formula  symmetry  theory  permittivity at 633 nm (ε1)  permittivity at 633 nm (ε2)
Au4LaAs  F-43m, No. 216  r²SCAN  4.1  25
Al3Au5Sr2  Ibam, No. 72  r²SCAN  -14  15
rhombohedral Fe17Gd2  R-3m, No. 166  r²SCAN  -0.57  21
Pt2TiMg  P4/mmm, No. 123  r²SCAN  -8.0  19
Zn7Pd3  C2/m, No. 12  r²SCAN  -11  6.3
YbP  Fm-3m  r²SCAN  0.80  6.1
SnInIrBa  R3m, No. 160  r²SCAN  -6.7  12
Zr5GaS8  C2/m, No. 12  r²SCAN  2.6  4.0
Zr2HfY3N6  C2/m, No. 12  r²SCAN  -4.6  1.2